Computed values

DFT-r2SCAN gives hexagonal Ca₂Rh₆Pt₃B₆ [P6/mmm] a volume of the unit cell (17 atoms) of 236.1 Å³.
DFT-r2SCAN predicts that trigonal SrCaCu₂Zn₂ [P-3m1] has a unit cell volume of 131.9 Å³, a number of formula units Z of 1 and a volume per atom of 21.98 Å³.
DFT-r2SCAN gives tetragonal Ti₂RuPtBi₂ [I-42d] a cell volume (24 atoms) of 496.5 Å³.
DFT-PBEsol predicts that Zr4PtIn2Ga [P4mm] has a unit cell volume (8 atoms) of 156.5 Å³ and a volume per atom of 19.56 Å³.
DFT-PBEsol gives hexagonal SbMnO₃ [P6₃/mmc] a unit cell volume (10 atoms) of 127.3 Å³.
r²SCAN+D3(BJ) gives AlSb [F-43m] a cell volume V of 233.1 Å³ and a number of formula units Z of 4.
r²SCAN+rVV10 predicts that hexagonal CuGa [P-6m2] has a cell volume (Z = 1) of 26.72 Å³ and a volume per atom of 13.36 Å³.
CHGNet 0.3.0 (machine-learned potential) predicts that orthorhombic WMoS₃O [Amm2] has a cell volume of 212.0 Å³ and a number of atoms in the cell of 12.